Simulation summary

Calculations on CaCuO2 (space group Cmcm) with r²SCAN+U yield a cell volume V (32 atoms) of 385.3 Å³.

With DFT (PBE), we obtain for NiFeN (space group P4/mmm) a cell volume V of 29.30 Å³ and a number of atoms in the cell of 3.

With MACE-MPA-0 (machine-learned potential), we obtain for Ga2Cr5Zr (space group P-4m2) a cell volume V (Z = 1) of 109.6 Å³.

With DFT (PBEsol), we obtain for InGa3N4 (space group R3m) a cell volume V (hexagonal axes) of 296.7 Å³ and a number of atoms in the cell of 24.

Calculations on Sn4Au5Sb (space group R-3m) with DFT (r2SCAN) yield a cell volume V (hexagonal axes) of 691.2 Å³, a number of formula units Z of 3 and a volume per atom of 23.04 Å³.

Calculations on PtZr2Si2 (space group Immm) with DFT-LDA yield a cell volume V of 162.8 Å³, a number of atoms in the cell of 10 and a volume per atom of 16.28 Å³.

Calculations on Nb3W2Mo2 (space group Fmm2) with PET-OMat-S (machine-learned potential) yield a cell volume V (Z = 4) of 473.7 Å³.

Calculations on Sn2GeSi7 (space group Imm2) with MS2 yield a cell volume V of 457.8 Å³ and a number of formula units Z of 2.

Calculations on BaFe(PO4)F2 (space group P21/c) with r²SCAN+U yield a cell volume V (Z = 4) of 470.9 Å³.

With DFT (PBEsol), we obtain for InNa5O4 (space group C2/m) a cell volume V of 309.8 Å³, a number of atoms in the cell of 20 and a volume per atom of 15.49 Å³.

Calculations on Sn2HgLi2F12 (space group P312) with r²SCAN+rVV10 yield a cell volume V of 209.3 Å³ and a number of atoms in the cell of 17.

Calculations on AgCoSi2 (space group Pmc2_1) with PET-OMat-S (machine-learned potential) (remark: doubtful: it relaxed to a cell whose proportions differ from the given one's by over 8%) yield a cell volume V (Z = 2) of 113.3 Å³ and a volume per atom of 14.16 Å³.

With PET-OMAD-S (machine-learned potential), we obtain for Pb2ScSbS6 (space group Fm-3m) a cell volume V of 935.1 Å³ and a number of formula units Z of 4.

With DFT (r2SCAN), we obtain for Pb3Tl4P4S15 (space group P1) a cell volume V (26 atoms) of 711.9 Å³.

With HSE06+D3, we obtain for C18H4F4N4Se4 (space group P-1) a cell volume V of 450.3 Å³, a number of atoms in the cell of 34 and a volume per atom of 13.24 Å³.

With hybrid DFT (HSE06), we obtain for Th2BiO2 (space group I4/mmm) a cell volume V of 208.8 Å³, a number of formula units Z of 2 and a volume per atom of 20.88 Å³.

With DFT (r2SCAN), we obtain for vacancy-ordered double perovskite K2TiCl6 (space group Fm-3m) a cell volume V (36 atoms) of 946.4 Å³.

With DFT (r2SCAN), we obtain for MoNb (space group Pm-3m) a cell volume V (2 atoms) of 33.38 Å³.

Calculations on Mn3AsPo2 (space group I4/mmm) with r²SCAN+rVV10 yield a cell volume V of 673.9 Å³ and a number of atoms in the cell of 24.

Calculations on NaCl-type SnTe with PET-MAD-S 1.6 (machine-learned potential) yield a cell volume V (8 atoms) of 260.5 Å³ and a volume per atom of 32.57 Å³.

Calculations on InCuCs2Cl6 (space group R3m) with rev-vdW-DF2 yield a cell volume V (hexagonal axes) of 860.7 Å³ and a number of formula units Z of 3.

Calculations on Sn3SiGe4 (space group P-43m) with DFT (PBEsol) yield a cell volume V of 212.6 Å³ and a number of formula units Z of 1.

Calculations on AlBAs2 (space group P3m1) with DFT (PBE) yield a cell volume V (4 atoms) of 74.58 Å³.

Calculations on TlCoSi (space group P2_1/m) with mBEEF yield a cell volume V (Z = 2) of 96.39 Å³.

Calculations on Al2PAs (space group P-4m2) with MACE-MPA-0 (machine-learned potential) yield a cell volume V of 175.9 Å³ and a number of atoms in the cell of 8.

Calculations on SnCSi6 (space group P-42m) with SevenNet-l3i5 (machine-learned potential) yield a cell volume V (Z = 1) of 152.3 Å³.

Calculations on In7N2PAs4 (space group Imm2) with DFT (PBEsol) yield a cell volume V of 659.6 Å³ and a number of formula units Z of 2.

Calculations on ZnSe2 (space group P4_2/m) with r²SCAN+rVV10 yield a cell volume V of 152.6 Å³ and a number of atoms in the cell of 6.

Calculations on YB (space group Cmcm) with DFT-LDA yield a cell volume V (Z = 4) of 137.6 Å³.

With r²SCAN+rVV10, we obtain for beta-Ga2Se3 (space group Cc) a cell volume V (Z = 4) of 491.3 Å³.

Calculations on PNO2Cl6 (space group C2/m) with r²SCAN+D3(BJ) yield a cell volume V (20 atoms) of 426.5 Å³.

With SevenNet-l3i5 (machine-learned potential), we obtain for TiZrBa2O6 (space group Fm-3m) a cell volume V of 568.0 Å³ and a number of atoms in the cell of 40.